{"compound": "Mg2P2Se6", "space_group": "C2/m, no. 12", "system": "(001) face, terminated by 3 Se over P", "method": "r2SCAN+rVV10", "Δz of surface Se (positive away from the slab center) [Å]": 0.00}
{"compound": "C20H24N2O14Rb2", "space_group": "P-1, no. 2", "system": "(001) face, terminated by H over HO2", "method": "r2SCAN+rVV10", "Δz of surface H (positive away from the slab center) [Å]": -0.24}
{"compound": "Ba4Hf3O10", "space_group": "I4/mmm, no. 139", "system": "(001) face, terminated by O over Ba", "method": "r²SCAN", "Δz of surface O (positive away from the slab center) [Å]": -0.02}
{"compound": "beta-cesium tin iodide", "system": "(001) face, terminated by a half layer of SnI2 over CsI", "method": "r2SCAN+rVV10", "Δz of surface Sn (positive away from the slab center) [Å]": -0.11}
{"compound": "groatite (NaCaMn2(HPO4)2(PO4))", "system": "(110) face, terminated by O over NaMnO", "method": "r2SCAN+U", "Δz of surface O (positive away from the slab center) [Å]": -0.23}
{"compound": "YbPo", "space_group": "Fm-3m, no. 225", "system": "(110) face, terminated by YbPo over YbPo", "method": "r2SCAN+rVV10", "Δz of surface Yb (positive away from the slab center) [Å]": -0.22, "Δz of surface Po (positive away from the slab center) [Å]": 0.16}
{"compound": "Al3O3N", "space_group": "Pnma, no. 62", "system": "(110) face, terminated by a half layer of Al over Al2O3N and Al", "method": "r²SCAN", "Δz of surface Al (positive away from the slab center) [Å]": -1.21}
{"compound": "Y3Co2Ge4", "space_group": "C2/m, no. 12", "system": "(010) face, terminated by Y3Co2Ge4 over Y3Co2Ge4", "method": "r²SCAN", "Δz of surface Ge (positive away from the slab center) [Å]": 0.08, "Δz of surface Co (positive away from the slab center) [Å]": -0.09}
{"compound": "LaCuOTe", "space_group": "P4/nmm", "system": "(101) surface, ending in Te over CuO", "method": "r²SCAN", "Δz of surface Te (positive away from the slab center) [Å]": 0.12}
{"compound": "Na3In(PO4)2", "space_group": "C2/m, no. 12", "system": "(111) face, terminated by a half layer of Na over O", "method": "r²SCAN", "Δz of surface Na (positive away from the slab center) [Å]": -0.56}
{"compound": "NbPd3Zn2", "space_group": "P4/mmm, no. 123", "system": "(001) face, terminated by a half layer of Pd over Zn, Pd and Nb", "method": "r²SCAN", "Δz of surface Pd (positive away from the slab center) [Å]": -0.30}
{"compound": "Ca2Cu3Si", "space_group": "Cm, no. 8", "system": "(010) face, terminated by Ca2Cu3Si over Ca2Cu3Si", "method": "r²SCAN", "Δz of surface Ca (positive away from the slab center) [Å]": 0.08, "Δz of surface Si (positive away from the slab center) [Å]": -0.06}
{"compound": "alpha-bismuth", "system": "(01-12) face, terminated by Bi over Bi", "method": "r2SCAN+rVV10", "Δz of surface Bi (positive away from the slab center) [Å]": -0.31}
{"compound": "C18H12CuKN2O2", "space_group": "P-1, no. 2", "system": "(001) face, terminated by H (out of CH) over H, H (out of CH), C, C, C, C (out of CH), 2 H, C, C (out of CH) and CH", "method": "r2SCAN+rVV10", "Δz of surface H (positive away from the slab center) [Å]": 0.15}
{"compound": "Ti3C2O", "space_group": "C2/m, no. 12", "system": "(001) face, terminated by a half layer of CO2 over 3 Ti", "method": "r²SCAN", "Δz of surface O (positive away from the slab center) [Å]": -0.24, "Δz of surface C (positive away from the slab center) [Å]": -0.20}
{"compound": "Sr2InIrO6", "space_group": "P21/c", "system": "(010) surface, ending in O over O", "method": "r²SCAN", "Δz of surface O (positive away from the slab center) [Å]": -0.24}
{"compound": "Sr2FeO4", "space_group": "I4/mmm", "system": "(001) surface, ending in O over Sr", "method": "r²SCAN", "Δz of surface O (positive away from the slab center) [Å]": -0.02}
{"compound": "SrNi2(AsO4)2", "space_group": "R-3", "system": "(0001) surface, ending in half a plane of Sr over O", "method": "r2SCAN+U", "Δz of surface Sr (positive away from the slab center) [Å]": -0.46}
{"compound": "monoclinic silver carbonate", "system": "(100) face, terminated by 2 O over 2 Ag", "method": "r²SCAN", "Δz of surface O (positive away from the slab center) [Å]": 0.03}
{"compound": "TlGdTe2", "space_group": "R-3m, no. 166", "system": "(10-14) face, terminated by Te over TlGd", "method": "r2SCAN+rVV10", "Δz of surface Te (positive away from the slab center) [Å]": 0.04}
{"compound": "vacancy-ordered double perovskite Rb2PdCl6", "space_group": "Fm-3m", "system": "(331) surface, ending in 2 Cl over RbCl", "method": "r2SCAN+rVV10", "Δz of surface Cl (positive away from the slab center) [Å]": -0.04}
{"compound": "W3CoB3", "space_group": "Cmcm, no. 63", "system": "(130) face, terminated by 2 B over W2B", "method": "r²SCAN", "Δz of surface B (positive away from the slab center) [Å]": -0.04}
{"compound": "potassium arsenide", "space_group": "P6_3/mmc, no. 194", "system": "(10-11) face, terminated by K over 2 K", "method": "r2SCAN+rVV10", "Δz of surface K (positive away from the slab center) [Å]": -0.22}
{"compound": "Pd(SO4)2", "space_group": "C2/m, no. 12", "system": "(100) face, terminated by O over S, O and 2 O", "method": "r2SCAN+rVV10", "Δz of surface O (positive away from the slab center) [Å]": 0.04}